When indium molybdenum oxide (In₆MoO₁₂) (#148) is calculated with evGW0@r2SCAN, the calculated band-gap energy is 3.35 eV. We ran r²SCAN on Sr5V5O14 (P-3m1) and found that its magnetic moment is 0.21 Bohr magnetons per atom. When Ba₄GeP₄ (#137) is calculated with r2SCAN+rVV10, the number of electrons in occupied 5p states per Ba atom is 6.0, the DOS-weighted average of E − E_VBM over occupied Ba 5p states is -13.10 eV, the number of electrons in occupied 4s states per Ge atom is 1.3, the DOS-weighted average of E − E_VBM over occupied Ge 4s states is -9.45 eV, the number of electrons in occupied 4p states per Ge atom is 2.6 and the number of electrons in occupied 3p states per P atom is 4.6. We ran r2SCAN+rVV10 with HSE06 band edges on Cmme Pb₂OClF (010) grown on Pm3̄m BaSnO₃ (100) and found that its valence-band edge of Pb₂OClF above that of BaSnO₃ is -0.129 eV and its conduction-band edge of Pb₂OClF above that of BaSnO₃ is 0.623 eV. We ran r²SCAN on the W-Mo-Al compound WMo₄Al (#12) and found that its product of resistivity and electron mean free path along the least favourable axis is 17.2 ×10⁻¹⁶ Ω m². When calcium cadmium oxide (Ca₃CdO₄) (#47) is calculated with GGA-PBEsol, the median ħω of optical transitions is 7.836 eV. When Sm2RuGe2 (C2/m) is calculated with r²SCAN, the Im ε_inter at ħω = 0.5 eV is 31, the Im ε_inter at ħω = 0.75 eV is 32, the Im ε_inter at ħω = 1 eV is 25, the Im ε_inter at ħω = 1.25 eV is 21, the Im ε_inter at ħω = 1.5 eV is 19 and the Im ε_inter at ħω = 2 eV is 15. When cesium manganese actinium bromide (CsMnAcBr₆) (#163) is calculated with r2SCAN+U+rVV10, the saturation magnetisation μ_0M_s is 0.16 T. When ordered Ba₁.₅Sr₀.₅CuO₂Se (#107) is calculated with LDA+U (remark: doubtful: it includes the strain energy of another functional's geometry), the E_mix (ref. Ba₂CuO₂Se and Sr₂CuO₂Se, both P4/mmm) is 5.361 meV per atom. When the Sr-Ag-In-Ga compound SrAg₂InGa (#44) is calculated with r²SCAN (remark: metallic, and in good metals electrons carry most of the heat), the Wiedemann–Franz estimate of κ_e at T = 300 K is 38 W m-1 K-1, the B/G is 3.15, the longitudinal acoustic velocity is 3.44 km s⁻¹, the transverse wave speed c_T is 1.62 km s⁻¹, the Debye-averaged speed of sound is 1.83 km s⁻¹, the θ_D is 190 K and the amorphous limit of the lattice thermal conductivity is 0.45 W m-1 K-1. When scandium iron silicide (ScFe₆Si₆) (#191) is calculated with r²SCAN, the G is 112 GPa, the elastic modulus (E) is 273 GPa, the transverse contraction ratio is 0.21, the density is 5.60 g/cm³, the K is 158 GPa and the A_U is 0.22. We ran r²SCAN on scandium gold nitride (Sc₇Au₃N₂) (#65) and found that its density of states at the Fermi level with spin-orbit coupling is 0.93 per eV per atom. When RbNaBi2O4 (C2) is calculated with r²SCAN, the electron effective mass m_e* along the b direction is 0.54 m_e, the electron effective mass at 8° from [101̄] is 0.56 m_e and the electron effective mass at 11° from [101] is 1.1 m_e. Experiment gives Fe5O12Y3 (Ia-3d) a longitudinal speed of sound of 7.193 km/s (garnet, cubic, 293 K, Hill average of single-crystal constants, ultrasonic pulse), a transverse speed of sound of 3.87 km/s (garnet, single crystal) and a Debye temperature of 567 K (garnet, 293 K, from elastic constants, from room-temperature elastic constants). When yttrium iron garnet (Fe₅O₁₂Y₃) is calculated with LDA, the longitudinal sound velocity is 6.95 km s⁻¹, the transverse sound velocity is 3.60 km s⁻¹ and the θ_D is 539 K. When Si 2p in Ca₂O₆SiTi (#225) (reference: silicon, in space group 227) is calculated with r²SCAN, the VBM-referenced binding energy (BE) is 100.34 eV, the core-level ΔE_b is 1.55 eV, the core-level shift excluding final-state screening is -0.01 eV and the core-hole screening contribution to the binding energy shift is 1.56 eV. We ran r2SCAN+rVV10 on a-Si:H (66 at.% Si and 34 at.% H, mass density 2.218 g cm⁻³) (remark: a learned potential made the glass; this method failed its lab check; its conductivities tend to be low) and found that its Allen–Feldman (AF) thermal conductivity at T = 300 K is 0.581 W m-1 K-1 and its α(300 K) is 0.310 mm²/s. We ran r²SCAN on LaOF (Pnma) and found that its B/G is 2.15, its longitudinal acoustic velocity is 5.75 km s⁻¹, its transverse wave speed c_T is 3.08 km s⁻¹, its Debye-averaged speed of sound is 3.44 km s⁻¹, its θ_D is 408 K and its amorphous limit of the lattice thermal conductivity is 1.1 W m-1 K-1. We ran r²SCAN on magnesium rhodium gallium phosphide (Mg₂Rh₅GaP₂) (#127) and found that its minimum Rh–P interatomic distance is 2.30 Å, its minimum Mg–P interatomic distance is 2.61 Å and its minimum Rh–Ga interatomic distance is 2.65 Å. When Ni3Pt (I4/mmm) is calculated with r²SCAN, the relative change in magnetic moment per unit volumetric strain, (dM/M)/(dV/V) is 0.73 and the K is 225 GPa. We ran HSE on the point defect Be_Ta in a-Ta₂O₅ (mean over sites) (remark: this method failed its lab check; a learned potential made the glass) and found that its (-/2-) level relative to the valence band maximum is 2.66 eV, its (-/2-) level's depth below the conduction band minimum is 2.23 eV, its (2-/3-) level relative to the valence band maximum is 1.52 eV, its (2-/3-) level's depth below the conduction band minimum is 3.37 eV, its (-/3-) level relative to the valence band maximum is 2.09 eV and its (-/3-) level's depth below the conduction band minimum is 2.80 eV. We ran r²SCAN on beryllium plutonium fluoride (BePuF₅) (#15) and found that its magnetic moment is 0.71 Bohr magnetons per atom. When electrons in PbHfS3 (Pnma) is calculated with r2SCAN with spin–orbit coupling, the (PF/τ)_max (300 K) is 14 ×10¹⁰ W/(m K² s), the (PF/τ)_max (600 K) is 33 ×10¹⁰ W/(m K² s) and the (PF/τ)_max (900 K) is 47 ×10¹⁰ W/(m K² s). We ran r2SCAN+rVV10 on the (010) surface of Zn5Te4S (Imm2) (ending in Te over Zn and ZnS, from the bulk band edges) and found that its surface electron affinity is 3.85 eV. We ran r2SCAN+rVV10 shifted to the HSE06 gap on C₁₆H₂₈N₂O₅S (#1) and found that its energy at which direct absorption first reaches 1 per micrometre is 6.24 eV, its calculated absorption threshold measured from the band-gap energy is 0.03 eV, its energy at which direct absorption first reaches 10 per micrometre is 6.59 eV, its α_dir(589 nm) is 0.00 per μm and its ideal solar conversion efficiency of a 0.5 micron thick PV cell without phonon-assisted absorption is 0.0 %. When calcium aluminum tantalum oxide (Ca₂AlTaO₆) (#225) (on the lattice of Sr2AlTaO6) is calculated with r²SCAN (remark: doubtful), the directional harmonic mean hole mass ⟨1/m_h*⟩⁻¹ is 1.175 m_e. We ran r²SCAN on RbNa3Li12Si4O16 (I4/m) and found that its hole effective mass in the ab plane is 3.8 m_e and its m_h* (∥ c) is 4.2 m_e. When a (001)-oriented wolframite InNbO₄ surface (10.3 Å film) is calculated with r²SCAN, the surface electron affinity is 3.85 eV. When Zn on Al's site in Al2Te2Se (Cmc21) is calculated with a hydrogen-like model (on r2SCAN+rVV10's band mass) (remark: a hydrogen-like estimate), the Zn acceptor level above the valence band maximum is 0.11 eV and the energy separation between the deepest defect level and the nearest band edge is 0.11 eV. We ran r2SCAN with spin–orbit coupling on free carriers (electrons) in ordered Cs₂K₀.₅Li₀.₅GaF₆ (#166) and found that its absolute Seebeck coefficient S(T = 300 K) at doping level N = 1e+18 cm⁻³ is -402 μV/K, its absolute Seebeck coefficient S(T = 300 K) at doping level N = 1e+19 cm⁻³ is -212 μV/K and its absolute Seebeck coefficient S(T = 300 K) at doping level N = 1e+20 cm⁻³ is -67 μV/K. When strontium hafnium selenide (Sr₂HfSe₄) (#139) is calculated with SevenNet-l3i5 (machine-learned potential), the average volume per atom is 29.9 Å^3/atom. We ran r²SCAN on BiZnF5 (C2/c) and found that its Zn quadrupolar coupling magnitude is 20.9 MHz and its frequency of the uppermost Zn NQR line is 6.21 MHz. We ran r²SCAN on a (001) slab of Sr-Pt-In compound Sr₂PtIn₂ (#12) (terminated by In over Sr) and found that its isotropic part of the surface stress tensor (positive for tension) is 0.2 N/m.